crystal & method & remark & refractive index at 633 nm \\
\hline
amorphous Al39Zn35In26 oxide & r2SCAN with HSE06's shift & a learned potential made the glass & 1.907 \\